Cu2AgPS4 in Pmn21 was studied in r2SCAN meta-GGA, where its cell volume equals 295.5 Å³ and its number of atoms in the cell equals 16.